Q: What does TASK give for cubic LAO?
A: The 50th-percentile optical transition energy is 10.77 eV.

Task: estimate the LAK result for BaPdGaSi2 [I4mm].
Answer: D(E) averaged from about 0.2 eV below to about 0.2 eV above EF 0.315 states/eV per atom

Task: estimate the a dielectric-dependent hybrid+SOC result for the interface of Ca0.5Pb0.5Zr0.25Ge0.75O3 with LaY0.25Al0.75O3, (001) orientation, at the in-plane lattice constant of LaY0.25Al0.75O3.
Answer: VBO (Ca0.5Pb0.5Zr0.25Ge0.75O3 relative to LaY0.25Al0.75O3) 0.985 eV, theoretical bandgap of Ca0.5Pb0.5Zr0.25Ge0.75O3 3.600 eV and theoretical bandgap of LaY0.25Al0.75O3 6.394 eV

Task: estimate the DFT-r2SCAN result for Ca2ZnAs2 [Cmc21].
Answer: average on-site force constant of Ca 77 N/m, average on-site force constant of Zn 80 N/m and average on-site force constant of As 107 N/m

Task: estimate the r2SCAN+rVV10 result for HgBeTe2 [Pmc21] (absolute temperature 300 K).
Answer: κph ∥ a 2.9 W m-1 K-1, κL along b 1.7 W m-1 K-1 and κL,c 1.8 W m-1 K-1

Q: What does DFT-r2SCAN give for silica (SiO2) [C2/m] (remark: has imaginary modes)?
A: The softest phonon mode frequency (negative if unstable) is -32 1/cm, the max. phonon frequency is 1262 1/cm and the highest zone-center longitudinal optical phonon frequency is 1261 1/cm.

Q: What does r2SCAN+rVV10 with HSE06 band edges give for a F atom occupying a Te lattice site in ordered Cd0.5Zn0.5Te [P-4m2]?
A: The zero-phonon transition energy for electron capture by the q = 0 defect is 1.13 eV, the mean phonon energy ħω for electron capture at q = 0 is 13 meV and the classical nonradiative multiphonon (NMP) barrier for electron capture in charge state 0 is 0.00 eV.

Task: estimate the DFT-r2SCAN result for Cd4Be3Si3O12Se [P-43n].
Answer: atomic volume 13.4 Å^3/atom

Task: estimate the DFT-PBEsol result for Sc4In4Te7Se [R3m].
Answer: mixing enthalpy with respect to R3m ScInTe2 and R3m ScInSe2 2.918 meV per atom

Task: estimate the DFT-r2SCAN result for BaAu2In2 [Pnma].
Answer: g(EF) 0.55 per eV per atom

Task: estimate the DFT-HSE06 result for TaW3 [Immm].
Answer: atomic volume 16.3 Å^3/atom

Task: estimate the r2SCAN with HSE06 band edges result for a N monovacancy in magnesium tin nitride (MgSnN2) [I-42d] (in equilibrium with the host's decomposition products).
Answer: formation energy E_f of the defect with charge +3 for a Fermi level at the top of the valence band -0.60 eV, formation energy E_f of the defect with charge +2 for a Fermi level at the top of the valence band -0.61 eV, formation energy E_f of the defect with charge +1 for a Fermi level at the top of the valence band -0.36 eV and formation energy E_f of the defect with charge 0 for a Fermi level at the top of the valence band 1.79 eV